Simulation summary

Q: What does MACE-MPA-0 (machine-learned potential) give for orthorhombic InTe [No. 58]?
A: The unit-cell volume (Z = 4) is 271.2 Å³.

Q: What does DFT (r2SCAN) give for tetragonal GeNb2SiTa2 [No. 99]?
A: The unit-cell volume (6 atoms) is 100.3 Å³.